## Co2 Li1 O6 Te1 (space group P1, #1)
r2SCAN+U results
effective mass of electrons: 5.50 m_e

## Ag1 Co1 O4 P1 (space group P-1, #2)
r2SCAN+U results
effective mass of electrons: 0.56 m_e

## RbAuBr2 (space group R-3m)
r2SCAN+rVV10 results
effective mass of electrons: 0.61 m_e

## Bi2OSe2 (space group P4/nmm)
r2SCAN+rVV10 results
effective mass of electrons: 0.22 m_e

## H6 Li1 Mn3 O24 Se8 (space group R-3, #148)
r2SCAN+U results
effective mass of electrons: 1.50 m_e

## Br4 Ga1 K2 Na1 (space group P2/m, #10)
r2SCAN+rVV10 results
effective mass of electrons: 0.65 m_e

## Cu2 Pu1 Ra2 Se5 (space group C2/m, #12)
r2SCAN+rVV10 results
effective mass of electrons: 4.60 m_e

## Al2 Ga3 N1 P4 (space group Cm, #8)
rMS-RPBEl results
effective mass of electrons: 0.18 m_e

## Na2YSbSe4 (space group P2/m)
r2SCAN+rVV10 results
effective mass of electrons: 0.30 m_e

## Au1 Br3 Cl1 Fe1 (space group P1, #1)
r2SCAN+U+rVV10 results
effective mass of electrons: 22.00 m_e

## WCl5 (space group C2/m)
r2SCAN+U+rVV10 results
effective mass of electrons: 6.70 m_e

## In3GaS4 (space group Cm), -1% biaxial strain in the (100) plane
r2SCAN+D3(BJ) results
effective mass of electrons: 0.20 m_e

## Be1 Mg3 S1 Se1 Te2 (space group Cm, #8)
LDA results
effective mass of electrons: 0.24 m_e

## F6 Fe1 Sb1 Tl1 (space group P1, #1)
r2SCAN+U results
effective mass of electrons: 0.91 m_e

## C8H14AgNO5S (space group P-1)
r2SCAN+rVV10 results
effective mass of electrons: 7.30 m_e

## Mg2 S4 Se1 Zn3 (space group I-4m2, #119)
PBEsol results
effective mass of electrons: 0.19 m_e

## CrVO4-type FeVO4
r2SCAN+U results
effective mass of electrons: 3.10 m_e

## Li2Si3O7 (space group Pbcm), +0.8% uniaxial strain along [100]
r2SCAN+rVV10 results
effective mass of electrons: 0.54 m_e

## Ba3SiO (space group Imma)
HSE06 results
effective mass of electrons: 0.20 m_e

## F6 Hg2 Ni2 S1 (space group Fd-3m, #227)
r2SCAN+U results
effective mass of electrons: 0.45 m_e

## Br6 Na2 Te1 (space group R-3, #148)
r2SCAN+rVV10 results
effective mass of electrons: 2.00 m_e

## C20H14ClNO2 (space group P-1, #2)
r2SCAN+rVV10 results
effective mass of electrons: 13.00 m_e

## Ge4 Pb1 Si10 Sn1 (space group Amm2, #38), +1.5% equibiaxial strain in (010)
r2SCAN results
remark: doubtful
effective mass of electrons: 0.24 m_e

## Cs2 Ge1 P2 (space group Ibam, #72)
PBEsol+D3 results
effective mass of electrons: 0.79 m_e